Simulation summary

When Ba2Ag2Pd2Sb3 in #119 is calculated with PBEsol+DMFT, the electronic specific heat coefficient is 3.087 mJ/(mol K²). When Ir4Co6NiPtAl4 in Fmmm is calculated with PBEsol+DMFT, the electronic specific heat coefficient is 97.28 mJ/(mol K²). We ran PBEsol+DMFT on the (10-10) surface of Ca3NiIn3Ge2 in #189 (6.3 Å film) and found that its electronic specific heat coefficient is 17.784 mJ/(mol K²). We ran PBEsol+DMFT on a slab model of the (100) surface of Ni2Si (about 8 Å thick, with Co for the outermost Ni) and found that its electronic specific heat coefficient is 6.018 mJ/(mol K²). When AgNi2InSb in #156 (on the lattice of CoNi2InSb) is calculated with PBEsol+DMFT, the electronic specific heat coefficient is 4.300 mJ/(mol K²). We ran PBEsol+DMFT on HfVS2Te2 in #187 and found that its electronic specific heat coefficient is 21.000 mJ/(mol K²). We ran PBEsol+DMFT on La4RhAg3 in #25 and found that its electronic specific heat coefficient is 15.192 mJ/(mol K²). When NiZnAs in #216 is calculated with PBEsol+DMFT, the electronic specific heat coefficient is 3.150 mJ/(mol K²). When ZnMoO3 in #148 is calculated with PBEsol+DMFT, the electronic specific heat coefficient is 11.360 mJ/(mol K²). When ScV2Al4 in I4/mmm (at 8 GPa) is calculated with PBEsol+DMFT, the electronic specific heat coefficient is 10.010 mJ/(mol K²). We ran PBEsol+DMFT on HfTi5Sn2O in #8 and found that its electronic specific heat coefficient is 27.972 mJ/(mol K²). We ran PBEsol+DMFT on FeCo3 in #59 (at 7.5 GPa) and found that its electronic specific heat coefficient is 42.20 mJ/(mol K²).